Calculated properties

NbO₂F (No. 19) / r²SCAN / energy above hull 47 meV/atom / cohesive energy 6.30 eV/atom / density 4.62 g/cm³; vs expt.: NbO2F (Pm-3m): density 4 g/cm³
La₅GaSe₈ (No. 82) / r²SCAN+rVV10 / energy above hull 37 meV/atom / cohesive energy 5.39 eV/atom / density 6.22 g/cm³
MgTeO₄ (No. 60) / r²SCAN / energy above hull 35 meV/atom / cohesive energy 4.30 eV/atom / density 5.25 g/cm³ / formation energy with spin-orbit coupling -1.729 eV/atom
Na₂CaGe (No. 59) / r²SCAN / energy above hull 69 meV/atom / cohesive energy 2.34 eV/atom / density 2.49 g/cm³
Nb2Pt3S8 (Pbam) / r²SCAN / energy above hull 0.0 meV/atom / cohesive energy 4.99 eV/atom / density 6.36 g/cm³ / formation energy with spin-orbit coupling -0.869 eV/atom
KY(CO₃)₂ (No. 15) / r²SCAN / energy above hull 0.0 meV/atom / cohesive energy 6.05 eV/atom / density 3.17 g/cm³
Fr2VS2 (Ibam) / r²SCAN+rVV10 / energy above hull 88 meV/atom / density 5.60 g/cm³ / formation energy with spin-orbit coupling -1.164 eV/atom
Rb₂Li₂PuSe₄ (No. 12) / r²SCAN+rVV10 / energy above hull 0.0 meV/atom / cohesive energy 3.71 eV/atom / density 5.08 g/cm³ / formation energy with spin-orbit coupling -1.564 eV/atom
Mn3F8·12H2O (P-1) / r²SCAN+U+rVV10 / energy above hull 0.0 meV/atom / density 2.16 g/cm³
C12H12N2O5 (P-1) / r²SCAN+rVV10 / energy above hull 316 meV/atom / cohesive energy 4.91 eV/atom / density 1.60 g/cm³
PdRuBr₆ (No. 12) / r²SCAN+rVV10 / energy above hull 16 meV/atom / cohesive energy 2.87 eV/atom / density 5.24 g/cm³
AcTeI (No. 59) / r²SCAN+rVV10 / energy above hull 96 meV/atom / cohesive energy 4.39 eV/atom / density 5.78 g/cm³ / formation energy with spin-orbit coupling -1.778 eV/atom
K₆BrCl₅ (No. 12) / r²SCAN+rVV10 / energy above hull 3 meV/atom / cohesive energy 3.37 eV/atom / density 2.19 g/cm³
BiInO₃ (No. 33) / r²SCAN / energy above hull 29 meV/atom / cohesive energy 4.18 eV/atom / density 8.73 g/cm³ / formation energy with spin-orbit coupling -1.447 eV/atom
Np2BrF6 (C2/m) / r²SCAN+U / energy above hull 61 meV/atom / density 7.65 g/cm³
Rb₂Pd₃Se₄ (No. 69) / r²SCAN+rVV10 / energy above hull 0.0 meV/atom / cohesive energy 3.68 eV/atom / density 5.65 g/cm³